First-principles data

With r2SCAN, we obtain for a neutral copper vacancy (V_Cu) (7-fold site) in ScCu9Al2 (C2/m) (cell size N_atoms = 36) (remark: doubtful: a label or description may not fit the structure that was computed) a D(E) averaged from about 0.4 eV below to about 0.4 eV above E_F of 0.422 states/eV per atom.
Calculations on hafnium at the molybdenum position (Hf_Mo) (8-fold site) in Mo6Cr7 (R-3m) (site fraction 1/24) with HSEsol yield a D(E) averaged from about 0.4 eV below to about 0.4 eV above E_F of 0.693 states/eV per atom.
Calculations on neutral copper on the aluminum site (Cu_Al) (next to 6 Al, 3 Co and 3 Cu) in CoCuAl4 (P3m1) (cell size N_atoms = 24) with PBEsol yield a D(E) averaged from about 0.4 eV below to about 0.4 eV above E_F of 0.490 states/eV per atom, a spin polarization P close to the Fermi level of -16.22 % and a highest spin moment of any atom of 0.751 μ_B.
Calculations on 1T-PdSe2 with LDA yield a D(E) averaged from about 0.4 eV below to about 0.4 eV above E_F of 0.406 states/eV per atom.
Calculations on indium at the silicon position (In_Si) in Rh2CuSi (P4/mmm) (site fraction 1/8) with HSEsol yield a D(E) averaged from about 0.4 eV below to about 0.4 eV above E_F of 0.307 states/eV per atom.
Calculations on SrNiS3 (P6_3/mmc) with PBEsol (remark: doubtful: the average over energy may be far from the value at the Fermi level itself, and can even change the other way) yield a D(E) averaged from about 0.4 eV below to about 0.4 eV above E_F of 0.567 states/eV per atom.
Calculations on TiW7 (P4/mmm) with GAM yield a D(E) averaged from about 0.4 eV below to about 0.4 eV above E_F of 0.443 states/eV per atom.
Calculations on a Br-on-As substitution in NiAs-type AlAs (substitution level 1/24) with HSE06 yield a D(E) averaged from about 0.4 eV below to about 0.4 eV above E_F of 0.100 states/eV per atom.
With PBEsol, we obtain for SrMg9Ag2 (P6/mmm) a D(E) averaged from about 0.4 eV below to about 0.4 eV above E_F of 0.418 states/eV per atom.
With PBEsol, we obtain for Ta2W (P4/mmm) a D(E) averaged from about 0.4 eV below to about 0.4 eV above E_F of 0.921 states/eV per atom.
Calculations on CuVO3 (Im-3) (ε_biax = -1% in the (001) plane) with BEEF-vdW yield a D(E) averaged from about 0.4 eV below to about 0.4 eV above E_F of 0.515 states/eV per atom.
With HISS, we obtain for As substituting for P in Ba5SbP2 (Fmmm) (1 in 8) a D(E) averaged from about 0.4 eV below to about 0.4 eV above E_F of 0.408 states/eV per atom.
With HSE06, we obtain for CsYbCoS3 (Cmcm) a D(E) averaged from about 0.4 eV below to about 0.4 eV above E_F of 0.027 states/eV per atom, a spin polarization P close to the Fermi level of -33.04 % and a highest spin moment of any atom of 2.294 μ_B.
Calculations on LiPd2Ni9 (P-3m1) (in the unit cell of LiPd2Cu9) with r²SCAN+rVV10 yield a D(E) averaged from about 0.4 eV below to about 0.4 eV above E_F of 0.873 states/eV per atom, a spin polarization P close to the Fermi level of -66.57 % and a highest spin moment of any atom of 0.834 μ_B.
Calculations on Co11NiZn4C2 (I4mm) with optPBE-vdW yield a D(E) averaged from about 0.4 eV below to about 0.4 eV above E_F of 1.124 states/eV per atom, a spin polarization P close to the Fermi level of -58.89 % and a highest spin moment of any atom of 1.492 μ_B.
With HSE06, we obtain for gallium at the tin position (Ga_Sn) (6-fold site) in SrRuSn3 (I4mm) (site fraction 1/15) (remark: doubtful: the cells may differ in a second way, such as a distortion that only some of them made, so their differences needn't come from the stated change) a D(E) averaged from about 0.4 eV below to about 0.4 eV above E_F of 0.449 states/eV per atom.
Calculations on La2AgAl7 (P-4m2) with HSE06 yield a D(E) averaged from about 0.4 eV below to about 0.4 eV above E_F of 0.280 states/eV per atom.
Calculations on Ni6In2BiSb (P-6m2) with HSE12s yield a D(E) averaged from about 0.4 eV below to about 0.4 eV above E_F of 0.384 states/eV per atom.
With WC, we obtain for BaRh6Si4 (P-6m2) a D(E) averaged from about 0.4 eV below to about 0.4 eV above E_F of 0.373 states/eV per atom.
With r2SCAN, we obtain for Ti2WMoCo8 (P3m1) (at p = 6 GPa) a D(E) averaged from about 0.4 eV below to about 0.4 eV above E_F of 1.070 states/eV per atom, a spin polarization P close to the Fermi level of -30.59 % and a highest spin moment of any atom of 1.598 μ_B.
Calculations on SrCaMg2 (C2/m) with HISS+SOC yield a D(E) averaged from about 0.4 eV below to about 0.4 eV above E_F of 0.706 states/eV per atom.
Calculations on CrPt3As2 (Ibam) with PBEsol (remark: not the ground state) yield a D(E) averaged from about 0.4 eV below to about 0.4 eV above E_F of 0.627 states/eV per atom, a spin polarization P close to the Fermi level of -1.00 % and a highest spin moment of any atom of 1.753 μ_B.
Calculations on neutral zirconium on the gallium site (Zr_Ga) in Zr3GaC2 (P6_3/mmc) (cell size N_atoms = 36) with SOGGA yield a D(E) averaged from about 0.4 eV below to about 0.4 eV above E_F of 0.327 states/eV per atom.
With rSCAN, we obtain for a neutral Xe interstitial in Pd5Al3 (P63/mcm) (32-atom cell) a D(E) averaged from about 0.4 eV below to about 0.4 eV above E_F of 0.279 states/eV per atom.
Calculations on zinc at the nickel position (Zn_Ni) (site 3 of 4) in Fe2Pt5Ni7 (P4/mmm) (7.14% Zn doping) with r2SCAN yield a D(E) averaged from about 0.4 eV below to about 0.4 eV above E_F of 0.836 states/eV per atom, a spin polarization P close to the Fermi level of -58.85 %, a total magnetization of the cell of 26 μ_B and a highest spin moment of any atom of 3.162 μ_B.
Calculations on TaMoN (P4/nmm) with PBEsol yield a D(E) averaged from about 0.4 eV below to about 0.4 eV above E_F of 0.282 states/eV per atom.
Calculations on Mg3Cu2Pb2P4 (P-3m1) with PBEsol yield a D(E) averaged from about 0.4 eV below to about 0.4 eV above E_F of 0.174 states/eV per atom.
Calculations on NbCo2 (P6_3/mmc) (ε_biax = +1.6% in the (0001) plane) with rVV10 yield a D(E) averaged from about 0.4 eV below to about 0.4 eV above E_F of 1.483 states/eV per atom, a spin polarization P close to the Fermi level of -6.76 % and a highest spin moment of any atom of 0.745 μ_B.
Calculations on TaNbPd6 (P2_1/m) (at p = 2 GPa) with r2SCAN yield a D(E) averaged from about 0.4 eV below to about 0.4 eV above E_F of 0.522 states/eV per atom.
Calculations on neutral interstitial sulfur (S_i) in BaCu3S3 (Pm-3n) (cell size N_atoms = 28) with MVS yield a D(E) averaged from about 0.4 eV below to about 0.4 eV above E_F of 0.379 states/eV per atom.
With SOGGA11, we obtain for hydrogen at the nitrogen position (H_N) in MoN (P3m1) (site fraction 1/18) a D(E) averaged from about 0.4 eV below to about 0.4 eV above E_F of 0.495 states/eV per atom.
With MS-B86bl, we obtain for RbAgMg2Sb2 (P4mm) a D(E) averaged from about 0.4 eV below to about 0.4 eV above E_F of 0.198 states/eV per atom.